First-principles data

* BCoCr (space group Pnma, No. 62), (102) slab: r2SCAN meta-GGA WF 4.2 eV
* anatase (O2Ti), aluminum at an interstitial site (Al_i): DD-RSH-CAM ZPL for capture of a valence-band hole (initial charge state +2) 4.12 eV, lattice reorganization energy λ (h⁺ capture, initial q = +2) 1.13 eV, average phonon energy ⟨ħω⟩ for hole trapping at a defect of charge +2 92 meV, lower-bound Huang-Rhys factor for capture of a hole by the defect with charge +2 12.2, vertical emission energy for radiative hole capture by the +2 state 2.99 eV
* NiPd3Zn (space group C2/m): r2SCAN meta-GGA average QTAIM atomic volume of Ni 10.9 Å3, average QTAIM atomic volume of Zn 11.0 Å3
* Br6In2MnPb (space group P21/c, No. 14): r2SCAN+U+rVV10 average QTAIM atomic volume of Pb 24.8 Å3, average QTAIM atomic volume of Mn 12.3 Å3, average QTAIM atomic volume of In 29.7 Å3, average QTAIM atomic volume of Br 36.2 Å3
* HfIrRhSn (space group I-4m2, No. 119): r2SCAN meta-GGA bulk modulus B0 211 GPa
* Sc3MgO (space group Pm-3m): phonons alone in r2SCAN, at 300 K electron λ_mfp (300 K, r2SCAN, any SOC correction applied) 8.1 nm, ρph(300 K) 27.90 micro-ohm cm
* TbMgCo4 (space group F-43m), (100) surface, ending in 2 Co over Tb: r2SCAN meta-GGA WF 3.9 eV
* MgP2 (space group P43212, No. 96), silicon substituting for phosphorus (Si_P), site 8b, x/a = 0.2, y/b = 0.72, z/c = 0.44: r2SCAN with HSE06 band edges emission linewidth at 300 K for hole capture by the -1 charge state 0.27 eV
* cubic barium fluoride (110)/zircon-type hafnium silicate (100): r2SCAN+rVV10 separation work 1.00 J m⁻², minimum atom–atom distance between film and substrate 2.07 Å, potential step due to the interface dipole -2.40 eV
* Br4H2TbTm (space group P-6m2, No. 187): r2SCAN+rVV10 (remark: 4f levels left out) convex hull distance ΔE_hull 2 meV atom⁻¹, calculated density 6.23 g cm⁻³
* GeLi2P4Zn3 (space group I-42m, No. 121): r2SCAN meta-GGA rigidity modulus 54 GPa, Young's modulus (Y) 130 GPa
* MgGa2SiN4 (space group Pmn21): HSE06 hybrid DFT theoretical Eg 4.4 eV
* As3SbTe6 (space group P21/m, No. 11): r2SCAN+rVV10 convex hull distance ΔE_hull 31 meV atom⁻¹, cohesive energy of the solid 2.71 eV/atom, calculated density 5.90 g cm⁻³, spin-orbit-corrected formation energy per atom -0.002 eV/atom
* β-Li3Sb(110)/orthorhombic thallium fluoroberyllate (001): r2SCAN+rVV10 separation work 0.75 J m⁻², minimum atom–atom distance between film and substrate 1.78 Å, potential step due to the interface dipole 1.91 eV
* B2CuRh3 (space group C2/m, No. 12): r2SCAN meta-GGA (ρλ)_max (worst transport axis) 23.2 ×10⁻¹⁶ Ω m²
* WP2 (space group C2/m), +2.25% shear strain between [010] and [100]: SevenNet-l3i5 (machine-learned potential) E_strained − E_unstrained 1.318 meV atom⁻¹, σ_shear 1.253 GPa